Calculated properties

We ran r2SCAN+rVV10 on MoSe2 (0001) on top of GeSb2Te4 (0001) and found that its interface separation energy is 0.284 J/m^2, its minimum atom–atom distance between film and substrate is 3.65 Å and its interface dipole potential step ΔV is 0.0389 eV.
We ran r2SCAN+rVV10 on CsHgF3 (110) on top of CuGaSe2 (110) and found that its interface separation energy is 0.892 J/m^2, its minimum atom–atom distance between film and substrate is 1.83 Å and its interface dipole potential step ΔV is 0.270 eV.
When F-43m DyNiSb(110) on R-3 Ba2BiSbO6(10-14) is calculated with r2SCAN+rVV10, the interface separation energy is 2.19 J/m^2, the minimum atom–atom distance between film and substrate is 2.03 Å and the interface dipole potential step ΔV is 0.356 eV.
When Pt (111) on top of BiTaO4 (010) is calculated with r2SCAN+rVV10 (remark: this method failed a lab check: work of separation), the interface separation energy is 0.754 J/m^2.
We ran r2SCAN+rVV10 on TiSi (110) on top of InP (110) (remark: this method failed a lab check: work of separation) and found that its interface separation energy is 1.65 J/m^2.
When Ti (0001) deposited on C49-structured TiSi2 (001) is calculated with r2SCAN+rVV10 (remark: this method failed its lab check), the work of interfacial separation per unit area is 4.07 J/m^2, the effective work of adhesion min(W_sep, 2γ_metal) is 4.07 J/m^2 and the contact angle (CA) is 46 °.
When As2Se3 (010) on top of SnTe (110) is calculated with r2SCAN+rVV10, the interface separation energy is 0.37 J/m^2, the minimum atom–atom distance between film and substrate is 3.37 Å and the interface dipole potential step ΔV is -0.09 eV.
We ran r2SCAN+rVV10 on HfSiS (001) on top of NiF2 (100) (remark: this method failed a lab check: work of separation) and found that its interface separation energy is 0.25 J/m^2.
We ran r2SCAN+rVV10 on P-3m1 Mg3Sb2(0001) on R-3m TlBiTe2(0001) and found that its interface separation energy is 0.664 J/m^2, its minimum atom–atom distance between film and substrate is 2.81 Å and its interface dipole potential step ΔV is -0.497 eV.
When PdSe2 (001) on top of LaYO3 (100) is calculated with r2SCAN+rVV10, the interface separation energy is 0.51 J/m^2, the minimum atom–atom distance between film and substrate is 2.22 Å and the interface dipole potential step ΔV is 0.57 eV.
We ran r2SCAN+rVV10 on GeSb2Te4 (0001) on top of Ag2BaSnSe4 (010) and found that its interface separation energy is 0.24 J/m^2, its minimum atom–atom distance between film and substrate is 3.55 Å and its interface dipole potential step ΔV is -0.17 eV.
When Mg (0001) on top of CuGaTe2 (103) is calculated with r2SCAN+rVV10 (remark: this method failed a lab check: work of separation), the interface separation energy is 1.00 J/m^2.
When P3121 Te(10-10) on Imma MgB7(011) is calculated with r2SCAN+rVV10, the interface separation energy is 1.44 J/m^2, the minimum atom–atom distance between film and substrate is 2.26 Å and the interface dipole potential step ΔV is -0.52 eV.
When YPt3 (100) on top of YB4 (110) is calculated with r2SCAN+rVV10, the interface separation energy is 4.54 J/m^2, the minimum atom–atom distance between film and substrate is 2.08 Å and the Φ(YPt3) − Φ(YB4) is 2.39 eV.
When TiSi2 (010) [Cmcm] on top of FeS2 (100) is calculated with r2SCAN+rVV10 (remark: this method failed a lab check: work of separation), the interface separation energy is 2.21 J/m^2.
We ran r2SCAN+rVV10 on TiO2 (100) [P4_2/mnm] on top of cubic GaN (100) and found that its interface separation energy is 3.31 J/m^2, its minimum atom–atom distance between film and substrate is 1.80 Å and its interface dipole potential step ΔV is -1.18 eV.
We ran r2SCAN+rVV10 on Co2FeAl (110) on top of Hf5Ge3 (10-10) and found that its interface separation energy is 4.03 J/m^2, its minimum atom–atom distance between film and substrate is 2.48 Å and its Φ(Co2FeAl) − Φ(Hf5Ge3) is 1.10 eV.
When Mo (110) deposited on brookite-structured TiO2 (110) is calculated with r2SCAN+rVV10 (remark: this method failed a lab check: a work of adhesion's change between two substrates), the work of interfacial separation per unit area is 2.57 J/m^2, the effective work of adhesion min(W_sep, 2γ_metal) is 2.57 J/m^2 and the contact angle (CA) is 104 °.
We ran r2SCAN+rVV10 on HfSe3 (001) on top of Ca2Al2O5 (010) and found that its interface separation energy is 0.409 J/m^2, its minimum atom–atom distance between film and substrate is 2.88 Å and its interface dipole potential step ΔV is -0.474 eV.
We ran r2SCAN+rVV10 on P-4m2 Si3Ge(112) [diamond structure (110)] on Pa-3 RuTe2(110) and found that its interface separation energy is 1.78 J/m^2, its minimum atom–atom distance between film and substrate is 2.40 Å and its interface dipole potential step ΔV is 0.46 eV.
We ran r2SCAN+rVV10 on CuAu3 (100) on top of zinc-blende BN (100) (remark: this method failed a lab check: work of separation) and found that its interface separation energy is 1.97 J/m^2.
When CoAl (110) deposited on Mg-terminated MgB2 (0001) is calculated with r2SCAN+rVV10, the work of interfacial separation per unit area is 2.96 J/m^2, the effective work of adhesion min(W_sep, 2γ_metal) is 2.96 J/m^2, the contact angle (CA) is 84 ° and the equilibrium interfacial distance d_0 is 2.36 Å.
We ran r2SCAN+rVV10 on Fm-3m PbS(110) on P21/c Pb2O3(10-1) and found that its interface separation energy is 0.89 J/m^2, its minimum atom–atom distance between film and substrate is 2.42 Å and its interface dipole potential step ΔV is -0.37 eV.
When Ge2As2Te5 (0001) on top of SrY2O4 (001) is calculated with r2SCAN+rVV10, the interface separation energy is 0.48 J/m^2, the minimum atom–atom distance between film and substrate is 2.89 Å and the interface dipole potential step ΔV is 0.22 eV.
We ran r2SCAN+rVV10 on NaF (100) on top of MgH2 (100), coincidence cell 3 and found that its interface separation energy is 0.272 J/m^2, its minimum atom–atom distance between film and substrate is 1.99 Å and its interface dipole potential step ΔV is -2.10 eV.
We ran r2SCAN+rVV10 on ilmenite-type CaSnO3 (01-12) on top of GaP (110) and found that its interface separation energy is 1.25 J/m^2, its minimum atom–atom distance between film and substrate is 1.91 Å and its interface dipole potential step ΔV is -1.85 eV.
When Ca2AsI (10-14) on top of InP (110) is calculated with r2SCAN+rVV10, the interface separation energy is 0.809 J/m^2, the minimum atom–atom distance between film and substrate is 2.78 Å and the interface dipole potential step ΔV is -1.39 eV.
We ran r2SCAN+rVV10 on RbLuSe2 (0001) on top of GaAs (111)A, coincidence cell 2 and found that its interface separation energy is 0.343 J/m^2, its minimum atom–atom distance between film and substrate is 3.58 Å and its interface dipole potential step ΔV is -2.19 eV.
When PdCoO2 (0001) on top of LaRh2 (111) is calculated with r2SCAN+rVV10, the interface separation energy is 4.30 J/m^2, the minimum atom–atom distance between film and substrate is 2.03 Å and the Φ(PdCoO2) − Φ(LaRh2) is 4.91 eV.
We ran r2SCAN+rVV10 on LaOCl (001) on top of cubic ZnS (110) and found that its interface separation energy is 0.185 J/m^2, its minimum atom–atom distance between film and substrate is 3.02 Å and its interface dipole potential step ΔV is -0.0783 eV.
We ran r2SCAN+rVV10 on Fd-3m MgAl2O4(110) on Pnma LaFeO3(100) and found that its interface separation energy is 2.93 J/m^2, its minimum atom–atom distance between film and substrate is 1.82 Å and its interface dipole potential step ΔV is 0.629 eV.
When R-3m CuInO2(01-12) on Pn-3m Cu2O(111) is calculated with r2SCAN+rVV10, the interface separation energy is 1.29 J/m^2, the minimum atom–atom distance between film and substrate is 1.91 Å and the interface dipole potential step ΔV is -0.444 eV.